We ran DFT (PBEsol) on Cd2Zn3Ga3 [R32] and found that its ρ is 7.424 g/cm3, its ⟨dNN⟩ is 2.675 angstrom, its unit-cell parameter a is 7.208 angstrom, its unit-cell edge length c is 9.398 angstrom and its average of the 12 shortest interatomic distances from the Cd site is 2.912 angstrom.
We ran r2SCAN+U on HfVO₄ [C2/m] and found that its ρ is 6.25 g/cm3 and its decomposition energy ΔEd (compound minus competing phases) is 48 meV atom⁻¹.
We ran DFT (r2SCAN) on MgPH [P4/nmm] and found that its ρ is 1.66 g/cm3, its decomposition energy ΔEd (compound minus competing phases) is 84 meV atom⁻¹ and its E_coh is 2.88 eV atom⁻¹.
When Te₀.₅₅Se₀.₂₇Si₀.₁₁Sb₀.₀₇ glass is calculated with r2SCAN+rVV10 (remark: a learned potential made the glass), the mass density is 4.988 g/cm3, the elastic modulus is 16.455 GPa, the average atomic coordination is 2.423, the average bond length d_avg is 2.620 angstrom and the formation energy E_f is -0.062 eV atom⁻¹.
When GaTi₂Te₄ [C2/m] is calculated with r2SCAN+rVV10, the ρ is 5.95 g/cm3.
When LiBa₂AlO₄ [P2₁] is calculated with DFT (r2SCAN), the ρ is 5.05 g/cm3 and the E_coh is 5.47 eV atom⁻¹.
In experiments on Ca3Nb2O8 (phase not stated), the density is 4.23 g/cm³. When Ca₃Nb₂O₈ [C2/m] is calculated with DFT (r2SCAN), the ρ is 3.80 g/cm3, the decomposition energy ΔEd (compound minus competing phases) is 104 meV atom⁻¹ and the E_coh is 6.34 eV atom⁻¹.
When CeCrN2 [Pnma] is calculated with DFT (PBEsol), the ρ is 7.92 g/cm3, the decomposition energy ΔEd (compound minus competing phases) is 27 meV atom⁻¹ and the density of states at the Fermi level is 0.24 per eV per atom.